DFT results

When MnNi$_2$ (Pnma, No. 62) is calculated with r2SCAN, the distance between the nearest manganese and nickel atoms is 2.46 Å and the shortest Ni–Ni distance is 2.47 Å.